Calculated properties

PbFCl-type BaBrF by r2SCAN+U ΔSCF, scaled to measurement → predicted lowest 4f → 5d excitation energy of Eu²⁺ 3.48 eV
RbBaH<sub>3</sub> [R-3] by r2SCAN+U ΔSCF, scaled to measurement → predicted lowest 4f → 5d excitation energy of Eu²⁺ 2.02 eV